First-principles data

PBEsol run on MnP-type cobalt monophosphide finished: cell volume V (Z = 4) = 88.48 Å³, volume per atom = 11.06 Å³
PBEsol run on rhombohedral InKBr3 (R3, no. 146) finished: volume of the conventional unit cell (hexagonal axes) = 1057 Å³, number of atoms in the cell = 30, volume per atom = 35.23 Å³
vdW-DF-C09 run on tetragonal SiH8 (I-4m2, no. 119) finished: unit cell volume (Z = 2) = 210.4 Å³
PET-OMat-S (machine-learned potential) run on tetragonal GaY2Si2 (P4/mbm, no. 127) finished: unit-cell volume = 205.6 Å³, number of formula units Z = 2